SrMgNi₂In₄ [Amm2, no. 38] by DFT-r2SCAN -> average volume per atom 21.1 Å^3/atom
HfIrCu [Cmcm, no. 63] by DFT-r2SCAN -> average volume per atom 16.1 Å^3/atom
USn4Se7 [Cm] by r²SCAN+rVV10 -> average volume per atom 28.6 Å^3/atom
Y₃AlN₄ [Pm3̄m, no. 221] by DFT-r2SCAN -> average volume per atom 13.5 Å^3/atom